Within DFT-r2SCAN, K2H2Se in C2/c, monoclinic is found to have an electron effective mass m* of 1.10 m0.
Within DFT-PBEsol, Cs4N6BrCl in Cmmm is found to have an electron effective mass m* of 0.71 m0.
Within r²SCAN+rVV10, C7H6Cl2N2O in P2_1/c, monoclinic is found to have an electron effective mass m* of 4.10 m0.
Within DFT (LDA), BeLi2SiTe4 in I-4, tetragonal is found to have an electron effective mass m* of 0.61 m0.
Within DFT-PBEsol, Mg2CdHgSe4 in I-42m, tetragonal is found to have an electron effective mass m* of 0.11 m0.
silver chromium diselenide (AgCrSe2) in R3m, rhombohedral was studied in DFT-r2SCAN, where its electron effective mass m* equals 0.53 m0.
Li2SiSSe2 in Cmc2_1, orthorhombic was studied in rSCAN, where its electron effective mass m* equals 0.56 m0.
Ga3Al5PAs7 in R3m, rhombohedral (at 4.5 GPa) was studied in DFT-PBEsol, where its electron effective mass m* equals 0.32 m0.
CaMgCrO4F in C2/c, monoclinic was studied in r²SCAN+U, where its electron effective mass m* equals 7.70 m0.
C13H17BO3 in P-1, triclinic was studied in r²SCAN+rVV10, where its electron effective mass m* equals 18.00 m0.
Tl2Zn3RuF12 in R-3m was studied in DFT-r2SCAN, where its electron effective mass m* equals 29.00 m0.
CH4N2Se in P2_12_12, orthorhombic (at 3 GPa) was studied in rVV10, where its electron effective mass m* equals 1.16 m0.
Within DFT-r2SCAN, Na2CaMg(PO4)2 in P21/c is found to have an electron effective mass m* of 0.49 m0.
Within r²SCAN+SOC, KRb5Cu2Br4 in C2/m, monoclinic (on the lattice of KRb5Au2Br4) (remark: doubtful) is found to have an electron effective mass m* of 0.77 m0.
LuTeH in P-6m2, hexagonal was studied in DFT-r2SCAN (remark: doubtful), where its electron effective mass m* equals 0.29 m0.
CdMnAl4Se8 in P-4, tetragonal was studied in r²SCAN+rVV10, where its electron effective mass m* equals 0.42 m0.